{"compound": "LiCd2GaTe4", "space_group": "I-42m, No. 121", "method": "PBEsol+D3(BJ)", "volume of the unit cell [Å³]": 492.4, "number of formula units Z": 2}
{"compound": "In2GaAlAs4", "space_group": "Pmm2, No. 25", "method": "PBEsol", "volume of the unit cell [Å³]": 203.2, "number of formula units Z": 1, "volume per atom [Å³]": 25.40}